Simulation summary

Tl3TiBr7 (thallium titanium bromide) (space group #8) by r²SCAN+rVV10 -> band center ε_4p − E_VBM of occupied Br states -2.01 eV
K2InVCl6 (potassium indium vanadium chloride) (space group #2) by r²SCAN+U+rVV10 -> band center ε_3d − E_VBM of occupied V states -2.32 eV, Cl 3p electron count per atom (filled states) 5.6, band center ε_3p − E_VBM of occupied Cl states -3.03 eV
InPoI (space group #14) by r²SCAN+rVV10 -> band center ε_5p − E_VBM of occupied I states -1.63 eV
C3H9Cl4SSb (space group #15) by r²SCAN+rVV10 -> band center ε_1s − E_VBM of occupied H states -5.41 eV, S 3p electron count per atom (filled states) 3.6, Cl 3p electron count per atom (filled states) 5.5, band center ε_3p − E_VBM of occupied Cl states -2.13 eV
Pb2ScPaS6 (lead scandium protactinium sulfide) (space group #146) by r²SCAN+rVV10 -> band center ε_5f − E_VBM of occupied Pa states -1.45 eV, S 3p electron count per atom (filled states) 4.6, band center ε_3p − E_VBM of occupied S states -2.03 eV